Calculations on orthorhombic AlZn₂CuTe₄ [Ama2, #40] with optB86b-vdW (remark: doubtful: it includes the strain energy of another functional's geometry) yield an E_f of -0.35 eV atom⁻¹. With r2SCAN+U, we obtain for monoclinic WRb₂Cl₂F₄ [C2/m, #12] an E_f of -2.55 eV atom⁻¹. With SCAN, we obtain for Zr2SiGe3 [Amm2] (remark: doubtful: it includes the strain energy of another functional's geometry) an E_f of -0.38 eV atom⁻¹. Calculations on hexagonal V₄SiC₂S [P-6m2, #187] with r²SCAN yield an E_f of -0.70 eV atom⁻¹. With r²SCAN, we obtain for orthorhombic PtPdNb [Pmmm, #47] an E_f of -0.62 eV atom⁻¹. With BEEF-vdW, we obtain for monoclinic CdCu₂GeSTe₃ [Cm, #8] an E_f of -0.23 eV atom⁻¹. Calculations on wolframite NbInO₄ with r²SCAN yield an E_f of -2.52 eV atom⁻¹. With r²SCAN, we obtain for triclinic Mg₂B₂O₅ [P1, #1] an E_f of -2.78 eV atom⁻¹. Calculations on tetragonal Al₃Co₂ [I4/mmm, #139] with rev-vdW-DF2 yield an E_f of -0.50 eV atom⁻¹. With r²SCAN, we obtain for La2Ni3IrAs4 [P-4m2] an E_f of -0.89 eV atom⁻¹. Calculations on Au4Hg3 [Immm] with optB88-vdW (remark: doubtful: it includes the strain energy of another functional's geometry) yield an E_f of -0.07 eV atom⁻¹. Calculations on tetragonal Cu₂CsP [I4₁/amd, #141] with r2SCAN+rVV10 yield an E_f of -0.23 eV atom⁻¹.